First-principles data

1. La2Ir4InGa3 [No. 115]: r²SCAN L* value 79, a* 0.00, CIELAB yellow-blue coordinate b* 0.00, C*ab 0.00
2. HfN [P63/mmc]: r²SCAN L* value 85, a* 0.00, CIELAB yellow-blue coordinate b* 8, C*ab 8
3. ScAuAl2 [No. 63]: r²SCAN L* value 78, a* -1, CIELAB yellow-blue coordinate b* 1, C*ab 1
4. Ba3Ca3Ag4 [No. 38]: r²SCAN L* value 80, a* 3, CIELAB yellow-blue coordinate b* 8, C*ab 8
5. Pt3Ge [No. 63]: r²SCAN L* value 80, a* 0.00, CIELAB yellow-blue coordinate b* 4, C*ab 4
6. Ba2IrPd3Sb4 [No. 115]: r²SCAN L* value 70, a* 6, CIELAB yellow-blue coordinate b* 7, C*ab 9
7. Pt8Al2Ge [No. 12]: r²SCAN L* value 80, a* 1, CIELAB yellow-blue coordinate b* 4, C*ab 4
8. Chevrel-phase TmMo6S8: r²SCAN L* value 74, a* -1, CIELAB yellow-blue coordinate b* 7, C*ab 7